Calculated properties

Compound & Space group & Case & Functional & Remark & Formation energy for E_F in the middle of the band gap [eV] \\
\hline
Ag2GaAlSe4 & I-4 & Si on Ga's site, in the growth that favours it most & r²SCAN+rVV10 with HSE06 band edges & - & 0.58 \\
Cs2Te2 & Pbam & Br on Te's site, in the growth that favours it most & r²SCAN+rVV10 with HSE06 band edges & - & 0.85 \\
RbBSe3 & P2_1/c & Se-site As, 4e site, x = 0.44, y = 0.68, z = 0.68, in the growth limit that most favours the defect & r²SCAN+rVV10 with HSE06 band edges & - & 0.55 \\
bismuth diselenide & C2/m & Se-site Br, Wyckoff 4i, x = 0.31, y = 0, z = 0.38, growth conditions giving the defect its lowest formation energy & r²SCAN+rVV10 with HSE06 band edges & - & 0.42 \\
BaMo4O8(PO4)2 & I-42m & O-site F, Wyckoff 8i, x = 0.14, y = 0.14, z = 0.22, growth conditions giving the defect its lowest formation energy & r²SCAN with HSE06 band edges & further charges may be stable & 0.97 \\
Rb2PdF6 & Fm-3m & F-site S, in the growth environment that most promotes this defect & r²SCAN with HSE06 band edges & - & 2.18 \\
Ca6GaN5 & P6_3/mcm & antisite N on the Ga sublattice, in the growth environment that most promotes this defect & r²SCAN with HSE06 band edges & further charges may be stable & 1.89 \\
Sr2NbN3 & C2/c & Sr self-interstitial, in the growth environment that most promotes this defect & r²SCAN with HSE06 band edges & further charges may be stable & 1.79 \\
Cu2ZnGeSe2S2 & Pmn2_1 & S-site F, 2a site (0, 0.34, 0.11), most favorable growth conditions for the defect & r²SCAN with HSE06 band edges & - & 1.62 \\
MgSeO3 & Pnma & Al on Mg's site, in the growth that favours it most & r²SCAN with HSE06 band edges & further charges may be stable & 2.13 \\
α-GeTe & R3m & Cr on Ge's site, in the growth that favours it most & r²SCAN+rVV10 with HSE06 band edges & - & 1.06 \\
magnesium selenate & Cmcm & O-site N, 8g site at fractional coordinates 0.25, 0.47, 0.25, in equilibrium with the competing phases the host would decompose into & r²SCAN with HSE06 band edges & further charges may be stable & 5.06 \\
defect chalcopyrite ZnGa2Se4 & I-4 & Se on Zn's site, in the growth that favours it most & r²SCAN with HSE06 band edges & - & 1.37 \\
ordered Mg0.4Cd0.6Se & I-4m2 & Mg vacancy, in the growth environment that most promotes this defect & r²SCAN+rVV10 with HSE06 band edges & - & 1.87 \\
SrGa2Ge2O8 & P2_1/c & O-site F, 4e site, x = 0.42, y = 0.2, z = 0.58, in the growth limit that most favours the defect & r²SCAN with HSE06 band edges & - & 0.64 \\